Within BEEF-vdW, chernovite-(Y) (yttrium arsenate) is found to have a ΔEf of -2.41 eV per atom.
Within HSE06, ReH7C2O5 (P-1) is found to have a calculated bandgap energy of 4.77 eV.
Within HSE06, cesium lithium copper fluoride (Cs2LiCu3F12) (R-3m) is found to have a calculated bandgap energy of 2.98 eV.
the Pd-Pt-Al compound Pd4Pt5Al4 (I4/m) was studied in r²SCAN, where its mean atoms-in-molecules (AIM) basin volume for Pd equals 17.5 Å³, its mean atoms-in-molecules (AIM) basin volume for Pt equals 19.9 Å³ and its mean atoms-in-molecules (AIM) basin volume for Al equals 5.1 Å³.
Within r²SCAN+U, chromium tin tantalum oxide (CrSnTaO6) (P-31c) is found to have a C11 of 379 GPa, a C12 of 164 GPa, a C13 of 130 GPa, a C33 of 241 GPa, a C44 of 122 GPa and a C15 of -2.9 GPa.
Within PBEsol+DMFT, the Ti-Ag compound Ti2Ag (I4/mmm) (uniaxially strained by -2.25% along [001]) is found to have a largest paramagnetic-state d-shell local moment at long times of 0.105 μB, a highest instantaneous on-site magnetic moment of the d electrons of 1.679 μB and a quasiparticle mass enhancement factor m*/mb of 1.167.
Within r²SCAN+rVV10, amorphous Na13.3O60Si26.7 (remark: a learned potential made the glass; this method failed its lab check; its conductivities tend to be low) is found to have a vibrational thermal conductivity at 600 K in the Allen–Feldman model of 0.915 W m-1 K-1.
barium gallium aluminum germanide (Ba5Ga2Al3Ge) (P-6m2) was studied in r²SCAN, where its per-atom electron population of the occupied Ba(5p) states equals 5.9, its occupied Ba 5p band center relative to the Fermi level equals -13.99 eV, its per-atom electron population of the occupied Ga(4s) states equals 1.4, its occupied Ga 4s band center relative to the Fermi level equals -5.63 eV, its per-atom electron population of the occupied Ga(4p) states equals 2.9 and its occupied Ga 4p band center relative to the Fermi level equals -1.75 eV.
Within r²SCAN+rVV10, Hg2Cr2TaSe6 (C2/m) is found to have a ΔEf of -0.60 eV per atom.
The (11-20) surface of BaHfAs2 (P63/mmc) (4.0 Å film) was studied in HSE06, where its calculated bandgap energy equals 1.57 eV.
cesium potassium molybdenum sulfide (Cs3KMo2S8) (P-3m1) was studied in r²SCAN + spin-orbit coupling, where its r2SCAN+SOC band gap equals 2.00 eV.
The (100) surface of inverse perovskite Ba3PbO (Pm-3m) (ending in half a plane of Ba2O over BaPb) was studied in r²SCAN+rVV10, where its work function equals 1.82 eV.
Ga3P2As (I-4m2) (in the Al3P2As lattice) was studied in r²SCAN, where its average nearest-neighbor distance ⟨dNN⟩ equals 2.389 Å and its mean distance between the gallium site and the 4 closest atoms equals 2.399 Å.
The point defect F_O in tetragonal double perovskite barium yttrium tantalate (Wyck. 8h, x/a = 0.24, y/b = 0.29, z/c = 0) was studied in r²SCAN with HSE06 band edges (remark: further charges may be stable), where its donor level (+1/0) above Ev equals 4.88 eV and its donor level (+1/0) below Ec equals 0.18 eV.
barium iron indium oxide (Ba2FeInO5) (Cmc2_1) was studied in r²SCAN+U, where its electron DOS effective mass equals 0.76 m_e, its effective DOS Nc (T = 300 K) equals 1.7e+19 cm⁻³, its spacing of the two lowest conduction bands in the spin channel of the CBM equals 0.05 eV, its valence-band hole effective mass equals 11 m_e, its DOS effective mass m*_DOS (holes) equals 13 m_e and its effective density of states in the valence band at 300 K equals 1.2e+21 cm⁻³.
barium cobalt germanide (BaCoGe) (Cmme) was studied in r²SCAN+rVV10, where its energy per unit area required to peel a layer from the bulk equals 40.9 meV/Å^2, its E_exfoliation equals 115 meV atom⁻¹, its monolayer DOS at EF equals 1.06 per eV per atom, its single-layer work function Φ equals 2.61 eV and its out-of-plane distance between a layer's outermost nuclei equals 5.44 Å.
Within r²SCAN, Ac3NbO6Cl3 (P2_1/m) is found to have a net magnetization of 0.08 μB/atom.
the In-Al-Bi compound InAl2Bi3 (Imm2) was studied in PBEsol, where its B0 equals 40 GPa.
Within HSE06, silver mercury cadmium fluoride (Ag2HgCdF8) (F222) is found to have a calculated minimum direct band gap of 3.07 eV and a calculated band gap with SOC of 2.75 eV.
GeIn2S4 (I-4m2) was studied in PET-OMAD-S (machine-learned potential), where its min. optical phonon freq. at Γ (imag. as negative) equals -109.4 cm^-1.
Interstitial Ag in delafossite AgScO2 (R-3m) was studied in r²SCAN with HSE06 band edges, where its zero-phonon line for hole capture in charge state 0 equals 2.68 eV, its reorganization energy for hole capture by the q = 0 defect equals 0.41 eV, its average phonon energy for hole capture in charge state 0 equals 46 meV, its PL band maximum ħω_max for radiative capture of a VBM hole in charge state 0 equals 2.26 eV and its emission bandwidth at 300 K for hole capture by a center of charge 0 equals 0.38 eV.
Within r²SCAN, Y2NiAg (P21/m) is found to have a mean atoms-in-molecules (AIM) basin volume for Y of 17.3 Å³, a mean atoms-in-molecules (AIM) basin volume for Ni of 25.7 Å³ and a mean atoms-in-molecules (AIM) basin volume for Ag of 28.9 Å³.
Within r²SCAN+rVV10, barium gold arsenide (BaAuAs) (P6_3/mmc) is found to have a mean atoms-in-molecules (AIM) basin volume for Ba of 26.1 Å³, a mean atoms-in-molecules (AIM) basin volume for Au of 27.5 Å³ and a mean atoms-in-molecules (AIM) basin volume for As of 27.5 Å³.
Within GW (G0W0@r²SCAN), Hg2CdZnS4 (I-42m) is found to have a calculated minimum direct band gap of 1.42 eV, a Z_VBM of 0.75, a CBM quasiparticle weight Z of 0.79, a calculated band gap with SOC of 1.40 eV and a calculated spin-orbit-corrected direct band-gap energy of 1.40 eV.